With DFT-PBEsol, we obtain for tetragonal HfZr$_2$NbN$_4$ [P4/mmm, tetragonal] a unit-cell volume (Z = 1) of 91.02 Å³. With DFT-r2SCAN, we obtain for rhombohedral ZnHg$_3$Te$_4$ [R3m, rhombohedral] a volume of the unit cell (hexagonal axes, 24 atoms) of 809.5 Å³. With HSE06+D3, we obtain for rhombohedral Sb$_4$Te$_3$Se$_3$ [R3m, rhombohedral] a unit-cell volume (hexagonal axes) of 834.9 Å³ and a number of formula units Z of 3. Calculations on orthorhombic Li$_2$B$_2$S$_5$ [Cmcm, orthorhombic] with DFT-r2SCAN yield a cell volume (Z = 4) of 714.6 Å³. With HSE06+D3, we obtain for triclinic HfZr$_5$S$_2$Se$_{10}$ [P1, triclinic] a conventional cell volume (18 atoms) of 458.8 Å³. With DFT-PBE, we obtain for orthorhombic MnPtNi$_2$ [Pmm2, orthorhombic] a cell volume (8 atoms) of 101.6 Å³. Calculations on orthorhombic GdMg$_2$Au [Cmcm, orthorhombic] with DFT-r2SCAN yield a volume of the unit cell of 369.1 Å³ and a number of formula units Z of 4. Calculations on tetragonal ScZrNiZn [P4mm, tetragonal] with DFT-r2SCAN yield a cell volume of 68.64 Å³, a number of formula units Z of 1 and a volume per atom of 17.16 Å³.